Calculated properties

r2SCAN predicts that BaMgAg2Al (I-4m2) (+0.5% uniaxial strain along [110]) has a mean transverse strain of -0.198 %.

r2SCAN predicts that Y3Au2Ag3 (P-62m) (under uniaxial strain of +3% in the [11-20] direction) has a mean transverse strain of -0.997 %.